Calculated properties

trigonal Sb2Te(0001)/orthorhombic Sr3GeO(010) interface by r2SCAN+rVV10 → smallest cross-interface atomic separation 3.25 Å, dipole potential step across the interface 1.55 eV
Ti4RuGe [P3m1] by r2SCAN → largest site-resolved magnetic moment 1.02 Bohr magnetons, magnetization 0.24 T, spin polarization ratio at the Fermi energy (absolute value) 76 %, ferromagnetic stabilization energy relative to the lowest competing magnetic order 8 meV per magnetic atom
RbNa2TaSe4 [I-42m] by r2SCAN+rVV10 → me* 1.20 m0
Al2CS [I-42d], H(i) defect, Δμ at the growth limit of lowest defect ΔHf by r2SCAN with HSE06 band edges → defect formation energy with EF halfway between the VBM and CBM 0.93 eV